Computed values

* tetragonal Pt2CuAl (space group P4/mmm, no. 123): PET-OMAD-S (machine-learned potential) unit cell volume 54.38 Å³, number of atoms in the cell 4
* CsHf3B9 (space group P-3m1): r2SCAN unit-cell volume 465.9 Å³, number of atoms in the cell 26
* TiRe2Os3C2 (space group P-6m2): PBEsol unit-cell volume (Z = 1) 96.16 Å³
* monoclinic In2ScAlN4 (space group Cm, no. 8): PBE conventional cell volume 227.6 Å³, number of formula units Z 2
* tetragonal NiPdZnAl (space group P4mm, no. 99): r2SCAN volume of the unit cell (4 atoms) 51.44 Å³, volume per atom 12.86 Å³
* 8H-ZnS (space group P63mc): PET-OMat-S (machine-learned potential) unit-cell volume (16 atoms) 323.3 Å³
* RhZn2In (space group I-4m2): r2SCAN volume of the conventional unit cell (8 atoms) 122.5 Å³
* cubic HgSc2S4 (space group Fd-3m, no. 227): r2SCAN conventional cell volume 1257 Å³, number of atoms in the cell 56
* orthorhombic samarium(III) sulfide (space group Pnma, no. 62): PBEsol unit cell volume 434.9 Å³, number of atoms in the cell 20
* CsCl-type rhodium aluminide: PBEsol volume of the unit cell (2 atoms) 26.26 Å³
* tetragonal Ca3SnSe4 (space group P4/mmm, no. 123): r2SCAN cell volume V 212.5 Å³, number of atoms in the cell 8
* γ-copper iodide: r2SCAN unit cell volume (Z = 4) 218.0 Å³, volume per atom 27.25 Å³